Computed values

- hexagonal potassium calcium fluorocarbonate (P6̄m2): DFT (r2SCAN) energy above hull 0.0 meV/atom, cohesive energy 5.47 eV/atom, density 2.64 g/cm³
- monoclinic strontium yttrium silver sulfide (Sr₂YAg₅S₆) (C2/m): DFT (r2SCAN) energy above hull 0.0 meV/atom, cohesive energy 4.06 eV/atom, density 5.34 g/cm³
- triclinic Cu₂Mn₃Ti(PO₄)₆ (P1): r²SCAN+U energy above hull 49 meV/atom, density 3.53 g/cm³
- monoclinic lithium dysprosium holmium telluride (Li₃DyHo₂Te₆) (C2/m): r²SCAN+rVV10 (remark: 4f levels left out) energy above hull 0.0 meV/atom, density 6.30 g/cm³, formation energy with spin-orbit coupling -1.506 eV/atom
- Zr2ON2 (P1): DFT (r2SCAN) energy above hull 6 meV/atom, cohesive energy 7.16 eV/atom, density 5.76 g/cm³
- orthorhombic Dy₄GaSbS₉ (Aea2): DFT (r2SCAN) (remark: 4f levels left out) energy above hull 0.0 meV/atom, density 5.70 g/cm³, formation energy with spin-orbit coupling -1.801 eV/atom; vs expt.: density = 5.757 g/cm³ (orthorhombic, calculated from X-ray cell)
- cubic yttrium aluminum fluoride (YAlF₆) (Fm3̄m): DFT (r2SCAN) energy above hull 43 meV/atom, cohesive energy 5.76 eV/atom, density 3.04 g/cm³
- triclinic thallium gold vanadium chloride (TlAuVCl₆) (P1): r²SCAN+U+rVV10 energy above hull 106 meV/atom, density 4.64 g/cm³, formation energy with spin-orbit coupling -0.947 eV/atom
- monoclinic Tl₂Ge₃Cl₈ (C2/m): r²SCAN+rVV10 energy above hull 90 meV/atom, cohesive energy 3.09 eV/atom, density 4.05 g/cm³, formation energy with spin-orbit coupling -0.950 eV/atom
- monoclinic cesium tin sulfide (Cs₂SnS₃) (C2/m): r²SCAN+rVV10 energy above hull 0.0 meV/atom, cohesive energy 3.54 eV/atom, density 3.73 g/cm³, formation energy with spin-orbit coupling -1.159 eV/atom
- orthorhombic lead plutonium oxide (PbPuO₄) (Pbcm): r²SCAN+U energy above hull 112 meV/atom, density 9.59 g/cm³
- spessartine garnet Mn₃Al₂Si₃O₁₂: r²SCAN+U energy above hull 0.0 meV/atom, density 4.19 g/cm³; vs expt.: density = 4.15 g/cm³ (spessartine garnet)